r²SCAN+rVV10 predicts that AuIn₃O₆ [C2/m] has a cell volume (Z = 2) of 282.2 Å³ and a volume per atom of 14.11 Å³.

GGA-PBEsol predicts that Mn₂SeTe [C222] has a volume of the conventional unit cell of 205.1 Å³, a number of formula units Z of 2 and a volume per atom of 25.63 Å³.

GGA-PBEsol gives ScNbS₄ [C2/m] a unit cell volume (Z = 4) of 567.7 Å³ and a volume per atom of 23.65 Å³.

GGA-PBEsol predicts that BeHgMg₂Te₄ [R3m] has a unit cell volume (hexagonal axes) of 735.7 Å³ and a number of formula units Z of 3.

PW91 gives zinc-blende ZnSe a unit-cell volume (8 atoms) of 187.5 Å³.

r²SCAN+rVV10 gives In₂ThBr₆ [C2/c] a unit cell volume (36 atoms) of 1139 Å³.

GGA-PBE predicts that potassium sulphate [Cmc2₁] has a cell volume of 502.0 Å³ and a number of atoms in the cell of 28.

rev-vdW-DF2 predicts that W3MoSe5Te3 [P3m1] has a cell volume V of 267.7 Å³ and a number of formula units Z of 1.